First-principles data

Crystal; Theory; Boron K-edge XANES linear dichroic signal [Mb]
calcite-type aluminum orthoborate; BSE on r²SCAN; 29.70